Computed values

Cs₃Ca₂H₇ (space group Cmmm) / r2SCAN+rVV10 / hole effective mass along the a axis: 0.87 m_e / hole mass parallel to the c-axis: 0.97 m_e / hole mass along the b-axis: 1.8 m_e
C₂₂H₂₄Cd₂N₆O₁₄ (space group P1̄) / r2SCAN+rVV10 / mh* (16° from a): 12 m_e / hole eff. mass (14° from [11̄1̄]): 25 m_e
CsRbSnTeS₂ (space group C2/m) / r2SCAN+rVV10 / hole mass along the b-axis: 0.89 m_e / mh at 8° to [001]: 1.8 m_e / mh* (8° from a*): 3.0 m_e
MgRuCl₆ (space group P3̄1m) / r2SCAN+rVV10 / ab-plane hole mass: 16 m_e / hole mass parallel to the c-axis: 3.0 m_e
NaSiBO4 (space group P63) / r²SCAN / ab-plane hole mass: 6.2 m_e / hole mass parallel to the c-axis: 1.3 m_e
InAl₃(BO₃)₄ (space group R32) / r²SCAN / ab-plane hole mass: 7.2 m_e
RbPO₃ (space group P2₁/c) / r²SCAN / hole mass along the b-axis: 13 m_e / mh* (8° from a*): 14 m_e
Sr₂ScWO₆ (space group R3̄) / r2SCAN+U / ab-plane hole mass: 3.3 m_e / hole mass parallel to the c-axis: 2.4 m_e
Rb₄NaI₅ (space group R3̄m) / r2SCAN+rVV10 / ab-plane hole mass: 5.8 m_e / hole mass parallel to the c-axis: 32 m_e
Cs₂Pm₂HfTe₆ (space group C2/m) / r2SCAN+rVV10 / hole mass along the b-axis: 0.32 m_e / hole effective mass along the a axis: 0.36 m_e / hole effective mass perpendicular to the ab plane: 9.3 m_e
ZnCm₆Si₂S₁₄ (space group P3) / r²SCAN / ab-plane hole mass: 4.6 m_e / hole mass parallel to the c-axis: 2.6 m_e
Ca₂FeSbO₆ (space group I4/m) / r2SCAN+U / ab-plane hole mass: 1.1 m_e
NaLiMoBr₆ (space group P3̄1c) / r2SCAN+U+rVV10 / ab-plane hole mass: 2.4 m_e / hole mass parallel to the c-axis: 1.2 m_e
Mn₂VF₈ (space group I4̄2m) / r2SCAN+U / ab-plane hole mass: 2.6 m_e / hole mass parallel to the c-axis: 9.3 m_e
SrAs₃ (space group C2/m) / r2SCAN+rVV10 / hole mass along the b-axis: 0.19 m_e / hole effective mass mh* at 3° from the (001) normal: 1.0 m_e / mh* (3° from a): 6.6 m_e
MnCr₂F₈ (space group I4̄2m) / r2SCAN+U / ab-plane hole mass: 5.7 m_e / hole mass parallel to the c-axis: 32 m_e